According to DFT (LDA), monoclinic NaMg2Bi2 [C2/m] has a unit cell volume (10 atoms) of 277.5 Å³ and a volume per atom of 27.75 Å³.